DFT results

YAlO3 (100) (Pnma)/Au (110) (Fm-3m) junction / r²SCAN+rVV10 (remark: an idealized interface; this method failed its lab check) / relaxed-ion A/C of the interface 1.8 m²/F / ΔEOT (relaxed ions) 0.6 Å